- La5Ge3 [P63/mcm]: BEEF-vdW magnetic moment 0.00 μB/atom
- Ca2ZnIn2 [C2/m]: DFT (PBEsol) formation energy -0.41 eV/atom
- B13N2 [C2/m]: r2SCAN meta-GGA percent change of axes for 1 percent of volume (a) 0.34, percent change of axes for 1 percent of volume (b) 0.33, percent change of axes for 1 percent of volume (c) 0.32
- ZnN6O14 [Fdd2]: r2SCAN+rVV10 nearest neighbours (N–O) 1.09 Å, nearest neighbours (Zn–O) 2.02 Å
- MgVO(PO4) [P-1]: r2SCAN+U elastic constant (C45) 9.9 GPa, elastic constant (C46) 18.4 GPa, elastic constant (C56) 21.9 GPa
- Ba2GaTe4 [P21/m]: HSE06 hybrid DFT calculated band gap with spin-orbit coupling 0.00 eV
- R-3c GaF3(0001) on Fm-3m SrCl2(111): r2SCAN+rVV10 shortest distance across 2.24 Å
- TlB3O5 [P212121]: r2SCAN meta-GGA mean Bader charge (Tl) 0.83 e, mean Bader charge (B) 2.43 e, mean Bader charge (O) -1.63 e